WC-type ZrTe, uniaxial strain ε = -0.75% along [11-20] by WC => density of states within about 0.2 eV of the Fermi energy 0.166 states/eV per atom, ⟨v_F⟩ 2.585 10⁵ m/s, strain energy 0.415 meV per atom, stress along the uniaxial loading direction (positive for tension) -0.815 GPa
AmP in Fm-3m, (110) surface, 6.0 Å film by PBEsol => density of states within about 0.2 eV of the Fermi energy 1.450 states/eV per atom, spin polarisation near the Fermi level 80.69 %, max. atomic spin moment m_s 6.004 μB
orthorhombic YCo in Cmcm, No. 63, constrained to the YAl lattice by rev-vdW-DF2 => density of states within about 0.2 eV of the Fermi energy 1.103 states/eV per atom, ⟨v_F⟩ 2.296 10⁵ m/s, spin polarisation near the Fermi level -13.42 %, max. atomic spin moment m_s 0.888 μB
OsReO6, 2D slab, +3.2% in-plane biaxial strain by r2SCAN+rVV10 => density of states within about 0.2 eV of the Fermi energy 0.304 states/eV per atom, spin polarisation near the Fermi level 33.21 %, max. atomic spin moment m_s 0.692 μB
orthorhombic TiAg6Al in Pmm2, No. 25 by PBEsol+SOC => density of states within about 0.2 eV of the Fermi energy 0.485 states/eV per atom, max. atomic spin moment m_s 0.346 μB, maximum absolute site-resolved orbital moment m_orb 0.010 μB
Ti3Ru in Fm-3m, at 5 GPa by PBEsol => density of states within about 0.2 eV of the Fermi energy 1.703 states/eV per atom, ⟨v_F⟩ 3.227 10⁵ m/s, max. atomic spin moment m_s 0.000 μB, spin polarisation near the Fermi level -7.95 %
trigonal ReCl6 in P-31m, No. 162 by LDA => density of states within about 0.2 eV of the Fermi energy 0.776 states/eV per atom, max. atomic spin moment m_s 0.000 μB
rhombohedral PtPdGe2Si2 in R-3m, No. 166 by HSE06 => density of states within about 0.2 eV of the Fermi energy 0.295 states/eV per atom
orthorhombic Ba2Cd6BiSb in Amm2, No. 38, constrained to the Ba2In6BiSb lattice by r2SCAN+SOC => density of states within about 0.2 eV of the Fermi energy 0.233 states/eV per atom
trigonal Nb3ZrBi2P2 in P3m1, No. 156 by AM05 => density of states within about 0.2 eV of the Fermi energy 0.572 states/eV per atom
Hf2ScN in P63/mmc, -1.5% biaxial strain in the (10-10) plane by r2SCAN => density of states within about 0.2 eV of the Fermi energy 0.816 states/eV per atom, mean biaxial stress (tension positive) -4.415 GPa
tetragonal VNi in P4/mmm, No. 123, uniaxial strain ε = -0.5% along [001] by TM => density of states within about 0.2 eV of the Fermi energy 0.934 states/eV per atom, ⟨v_F⟩ 3.622 10⁵ m/s, strain energy 0.351 meV per atom, stress along the uniaxial loading direction (positive for tension) -1.767 GPa